* Ag3Li13 (Pm-3m): r²SCAN unit cell volume 280.3 Å³, number of atoms in the cell 16
* AgCuCs2Po2 (P-4m2): GGA-PBEsol volume of the unit cell (Z = 1) 209.1 Å³